Computed values

PBEsol gives C (Ia-3) a volume of the unit cell (16 atoms) of 88.95 Å³.

r2SCAN predicts that NiAs-type CuSn has a volume of the unit cell (4 atoms) of 74.40 Å³.